We ran r2SCAN+rVV10 on Ca4 N1 Sb1 Te1 (Cmcm) and found that its stiffness coefficient c44 is 25.6 GPa, its stiffness coefficient c55 is 46.8 GPa and its stiffness coefficient c66 is 25.3 GPa.

When Fe2 Ni3 (C2/m) is calculated with DFT (r2SCAN), the stiffness coefficient c11 is 316 GPa, the stiffness coefficient c12 is 167 GPa, the stiffness coefficient c13 is 127 GPa, the stiffness coefficient c22 is 240 GPa, the stiffness coefficient c23 is 190 GPa and the stiffness coefficient c33 is 274 GPa.

When Cu1 Mn2 O24 P6 Ti3 (P1) is calculated with r2SCAN+U, the stiffness coefficient c24 is 17.3 GPa, the stiffness coefficient c25 is 9.4 GPa, the stiffness coefficient c26 is 14.4 GPa, the stiffness coefficient c34 is 0.1 GPa, the stiffness coefficient c35 is -16.8 GPa and the stiffness coefficient c36 is -3.7 GPa.

We ran DFT (r2SCAN) on SrGeO3 (P21/c) and found that its stiffness coefficient c11 is 74.7 GPa, its stiffness coefficient c12 is 33.9 GPa, its stiffness coefficient c13 is 47.2 GPa, its stiffness coefficient c22 is 174 GPa, its stiffness coefficient c23 is 27.1 GPa and its stiffness coefficient c33 is 82.4 GPa.